{"compound": "C8H8Cl2N4Zn", "space_group": "Ccce", "system": "holes", "method": "HSE06 + spin-orbit coupling", "Seebeck coefficient α for a doping density of 1e+18/cm³ at room temperature [μV/K]": 629, "Seebeck coefficient α for a doping density of 1e+19/cm³ at room temperature [μV/K]": 431, "Seebeck coefficient α for a doping density of 1e+20/cm³ at room temperature [μV/K]": 240, "Seebeck coefficient α for a doping density of 1e+21/cm³ at room temperature [μV/K]": 86}
{"compound": "jeremejevite (Al₆B₅O₁₅F₃)", "system": "p-type conduction", "method": "HSE06 + spin-orbit coupling", "remark": "The holes are so heavy that they may hop rather than move in bands, which the calculation assumes", "Seebeck coefficient α for a doping density of 1e+18/cm³ at room temperature [μV/K]": 736, "Seebeck coefficient α for a doping density of 1e+19/cm³ at room temperature [μV/K]": 538, "Seebeck coefficient α for a doping density of 1e+20/cm³ at room temperature [μV/K]": 341, "Seebeck coefficient α for a doping density of 1e+21/cm³ at room temperature [μV/K]": 159}